DFT results

Cu5V2O10 (P21/c); r2SCAN+U with independent particles and r2SCAN+U's gap, where absorption reaches 1 per μm (remark: by direct transitions alone, 0.28 eV above the indirect gap); absorption onset (α = 1 μm⁻¹) 1.08 eV